Simulation summary

1. Sr₂Bi₂MgTi₃O₁₂ (space group #5): DFT (r2SCAN) net magnetic moment 0.00 μB per formula unit
2. TlAcSe₂ (space group #141): DFT (r2SCAN) net magnetic moment 0.00 μB per formula unit
3. PdFePtNi (space group #47): DFT-LDA net magnetic moment 4.38 μB per formula unit
4. BaFeNiP2O8 (space group R3): OFR2 (remark: another spin order may be lower) net magnetic moment 6.00 μB per formula unit
5. Li₂Pt₂H₃ (space group #65): DFT (r2SCAN) net magnetic moment 0.00 μB per formula unit
6. NaPt₂AlO₆ (space group #5): r2SCAN+rVV10 net magnetic moment 0.00 μB per formula unit
7. Li₆AlTa₂₄Se₄₉ (space group #12): r2SCAN+D4 net magnetic moment 0.00 μB per formula unit
8. RuIr₃O₈ (space group #71): DFT (r2SCAN) net magnetic moment 0.52 μB per formula unit
9. MnCoAl₂ (space group #123): DFT (r2SCAN) net magnetic moment 2.54 μB per formula unit
10. Fe₂Pt₃Ni (space group #12): rVV10 (remark: another spin order may be lower) net magnetic moment 7.48 μB per formula unit
11. EuSrTi₂O₆ (space group #121): DFT (PBEsol) (remark: another spin order may be lower) net magnetic moment 6.81 μB per formula unit
12. Ba₃Mo₄Ir₂P₆ (space group #139): DFT (PBE) net magnetic moment 0.00 μB per formula unit
13. Al₂AsP (space group #122): hybrid DFT (HSE06) net magnetic moment 0.00 μB per formula unit
14. Co₃Pt (space group #221): DFT (r2SCAN) net magnetic moment 6.38 μB per formula unit
15. V4W3Al (space group Im-3m): DFT (r2SCAN) net magnetic moment 0.00 μB per formula unit
16. Zr3SnO8 (space group P-4m2): DFT (r2SCAN) net magnetic moment 0.00 μB per formula unit